Calculated properties

K2TeBr3Cl3 (space group Cm, monoclinic) / r2SCAN (remark: without LO-TO splitting) / top optical phonon: 259 cm-1
amorphous Hf69Lu24Zr7 oxide / r²SCAN+rVV10 (remark: a learned potential made the glass) / mean Born charge (Hf): 4.89 e / mean Born charge (Lu): 3.76 e / mean Born charge (O): -2.46 e / mean Born charge (Zr): 5.06 e
(NO2)IrF6 (space group Cmmm, orthorhombic) / r²SCAN+rVV10 / energy of formation: -1.27 eV/atom
Cr4C3O (space group Cmmm, orthorhombic) / PBEsol+DMFT / calculated band gap: 0.00 eV
thortveitite (Sc2Si2O7) (space group C2/m) / AMSET (on r²SCAN's bands) / mobility of electrons in the photodiode: 10.7 cm²/(V s) / mobility of holes in the photodiode: 3.8 cm²/(V s)
V3Ni5Sb5 (space group C2, monoclinic) / r2SCAN / mean Bader charge (V): 1.12 e / mean Bader charge (Ni): -0.62 e / mean Bader charge (Sb): -0.05 e
Ni2MnTe3 (space group P2_1/m, monoclinic) / r²SCAN+rVV10 / energy of formation: -0.28 eV/atom
Ra5GeBr5 (space group C2/m, monoclinic) / r²SCAN+rVV10 / states at Fermi level with spin-orbit coupling: 0.35 per eV per atom
TlThTe2Br (space group P2_1/m, monoclinic) / r²SCAN+rVV10 / mean electron mass: 1.10 m_e
LaNiAl4Ge2 (space group R-3m) / r2SCAN / shear modulus: 58.7 GPa / Young's modulus: 145 GPa / Poisson ratio: 0.23 / density: 4.80 g/cm³ / hydrostatic bulk modulus: 90.1 GPa / universal anisotropy index: 0.28
Ni5RhPt4 (space group P4/mmm, tetragonal) / r²SCAN + SOC / magnetic anisotropy constant: 2.74 MJ/m³ / magnetic anisotropy energy: 0.37 meV per magnetic atom / magnetic anisotropy field: 11 T / magnetic hardness parameter: 2.88 / bound on the energy product: 82 kJ/m³ / spin magnetisation: 0.64 T
Nb4C3N (space group Cmmm, orthorhombic) / HSE03+SOC / density of states within about 0.2 eV of the Fermi level: 0.252 states/eV per atom